First-principles data

Q: What does r²SCAN give for Fe5Co (P-1)?
A: The mean net atomic charge of Fe from Bader analysis is 0.04 e and the mean net atomic charge of Co from Bader analysis is -0.20 e.

Task: estimate the r²SCAN with HSE06 band edges result for a film of Sc3Hf on SiO2 (remark: a learned potential made the glass; doubtful).
Answer: Schottky barrier Φ_p 5.883 eV

Task: estimate the r²SCAN result for CaPt3Ge (P4mm).
Answer: interband part of Im ε(ω) at a photon energy of 0.5 eV 26, interband part of Im ε(ω) at a photon energy of 0.75 eV 32, interband part of Im ε(ω) at a photon energy of 1 eV 29, interband part of Im ε(ω) at a photon energy of 1.25 eV 27, interband part of Im ε(ω) at a photon energy of 1.5 eV 34 and interband part of Im ε(ω) at a photon energy of 2 eV 23

Task: estimate the r²SCAN with HSE06 band edges result for an In atom occupying a Cd lattice site in CdPtGeO5 (C2/c) (atomic chemical potentials pinned by the products of host decomposition) (remark: further charges may be stable).
Answer: E_form at the VBM (q = +1) 0.52 eV and E_form at the VBM (q = 0) 2.33 eV

Q: What does r²SCAN with HSE06 band edges give for an Al monovacancy in Ca3Al2P4 (C2/c) (remark: further charges may be stable)?
A: The ε(3+/+) − E_v is 0.11 eV, the E_c − ε(3+/+) is 1.82 eV, the ε(+/-) − E_v is 0.58 eV, the E_c − ε(+/-) is 1.35 eV, the ε(-/3-) − E_v is 0.97 eV and the E_c − ε(-/3-) is 0.95 eV.

Task: estimate the r²SCAN result for La3Pt2Ga4 (C2/m).
Answer: DOS at E_F 0.66 per eV per atom

Q: What does r²SCAN give for Cd2VO3(PO4) (Cm)?
A: The distance to the convex hull is 0.0 meV/atom, the atomization energy per atom is 4.89 eV atom⁻¹ and the ρ is 4.77 g cm⁻³.

Task: estimate the r²SCAN+rVV10 result for RbPbIrCl6 (P-31c).
Answer: 4p-projected electron count per Rb site in the occupied bands 6.0, barycentre of the filled part of the Rb 4p band referenced to the valence band edge E_v -10.07 eV, 6s-projected electron count per Pb site in the occupied bands 2.0, barycentre of the filled part of the Pb 6s band referenced to the valence band edge E_v -6.98 eV, 6p-projected electron count per Pb site in the occupied bands 1.2 and 5d-projected electron count per Ir site in the occupied bands 7.4

Q: What does MS0 give for Cu2AgSbTe4 (C2/m)?
A: The formation energy per atom is -0.01 eV atom⁻¹.

Task: estimate the PBEsol result for Ca4HgPb2 (R-3m).
Answer: incompressibility 35 GPa

Q: What does r²SCAN give for MgCd2Zn4Te7 (R3m) (-0.75% biaxial strain in the (0001) plane)?
A: The hole effective mass (harmonic mean over directions) is 0.321 mₑ, the strain energy per atom is 1.046 meV/atom and the average in-plane stress (tensile positive) is -0.656 GPa.

Q: What does r²SCAN give for Ta2BC (Cmcm)?
A: The total magnetic moment per atom is 0.00 μ_B/atom.

Task: estimate the r²SCAN+rVV10 result for R-3 Pd20Te7(10-11) on Cmcm Ta3N5(001) (remark: this method failed a lab check: work of separation).
Answer: ideal work of separation (W_sep) 1.77 J/m^2

Q: What does PBEsol+D3(BJ) give for SrClI (C2/m) (keeping the CaClI lattice)?
A: The CBM effective mass is 0.54 mₑ.

Q: What does r²SCAN+U give for BaFe3(PO4)3 (Imma)?
A: The CBM effective mass is 20.00 mₑ.

Q: What does r²SCAN+rVV10 give for SrLa2AlO (P4/mmm)?
A: The DOS at E_F is 0.40 per eV per atom.

Task: estimate the r²SCAN result for a Li13GaNb14O28(01-12) slab (P-3).
Answer: surface formation energy 1.67 J/m^2

Q: What does r²SCAN+rVV10 with HSE06 band edges give for a LaS(100) contact on Bi2SiO5(110) (remark: this method failed a lab check: a barrier's change between two metals on one substrate)?
A: The Schottky barrier Φ_n is -0.105 eV and the Schottky barrier Φ_p is 3.84 eV.

Task: estimate the DD-RSH-CAM result for an In antisite on the Te site in ScInTe3 (Cmc2_1) (position 4a, x/a = 0, y/b = 0.06, z/c = 0.75) (remark: further charges may be stable).
Answer: ε(3+/+) − E_v 0.16 eV, E_c − ε(3+/+) 1.17 eV, ε(+/-) − E_v 0.91 eV and E_c − ε(+/-) 0.42 eV

Q: What does HSE03 give for the (001) surface of Pt2Au3Ag2 (C2/m) (17.0 Å film)?
A: The computed electronic band gap is 0.00 eV.

Task: estimate the OFR2 result for VFe6Ir (P4/mmm) (remark: doubtful).
Answer: total magnetic moment per atom 1.68 μ_B/atom

Task: estimate the HSE06 result for N on As's site next to Si on As's site in zinc-blende GaAs (F-43m).
Answer: binding energy of the complex (positive if bound) for p-type limit, E_F = E_v 0.02 eV, binding energy of the complex (positive if bound) for E_F = E_v + E_g/2 0.02 eV, binding energy of the complex (positive if bound) for n-type limit, E_F = E_c 0.02 eV and binding energy of the complex (positive if bound) for neutral defects 0.02 eV

Q: What does r²SCAN+rVV10 give for Rb2NaAcBr6 (P2_1/c)?
A: The mean net atomic charge of Rb from Bader analysis is 0.86 e, the mean net atomic charge of Na from Bader analysis is 0.88 e, the mean net atomic charge of Ac from Bader analysis is 2.15 e and the mean net atomic charge of Br from Bader analysis is -0.79 e.

Q: What does PBEsol give for ordered Sc0.5In0.5N (P3m1) (-4.5% uniaxial deformation along [1-100])?
A: The V/N is 14.5 Å3/atom.

Q: What does r²SCAN give for ScMgSn (P63/mmc)?
A: The L* value is 72, the color coordinate a* is 1, the colour coordinate b* is -1 and the CIE 1976 a,b chroma is 2.

Q: What does r²SCAN give for a Zr2V3Ru(0001) slab (P6_3/mmc) (top layer 3 V, then Zr)?
A: The WF is 4.32 eV.

Q: What does r²SCAN give for La3BiTe2 (P-3m1)?
A: The plasma frequency anisotropy ω_p,mid/ω_p,max along the principal axes is 1, the solar absorptance α_s (flat surface) is 61 %, the visible light transmittance of a film 10 nm thick is 55 %, the quasi-static Q_LSPR (−ε_1/ε_2) at 633 nm is 0.00, the R at 633 nm is 28 % and the polarised reflectance contrast ΔR at 633 nm is 5 points.

Task: estimate the HSE06 result for C20H15BrN2OS (P-1).
Answer: computed minimum direct energy gap 3.51 eV and computed fundamental gap including spin–orbit effects 3.49 eV

Task: estimate the r²SCAN+U+rVV10 result for TlMgMnCl6 (P-3).
Answer: m_e* (∥ ab) 1.5 mₑ and electron effective mass along the c axis 1.4 mₑ

Task: estimate the r²SCAN result for Y2PdPtAl4 (Amm2).
Answer: worst-axis resistivity scaling figure of merit ρ_0 × λ 33.2 ×10⁻¹⁶ Ω m²

Task: estimate the r²SCAN+rVV10 result for C12H8Br2N2O2 (P2_1/c).
Answer: effective mass of holes in the b direction 2.0 mₑ

Task: estimate the r²SCAN+rVV10 result for amorphous Al0.73Hf0.2Y0.07O1.6 (remark: a learned potential made the glass).
Answer: 300 K min. thermal conductivity (Cahill-Pohl) 1.2 W m-1 K-1, high-temperature minimum thermal conductivity (Cahill model) 1.5 W m-1 K-1, longitudinal wave velocity 6.46 km s⁻¹ and shear wave speed 3.48 km s⁻¹